[TM] Ge3S2Se4 in P-3m1 (remark: doubtful: it includes the strain energy of another functional's geometry): E_form = -0.2 eV per atom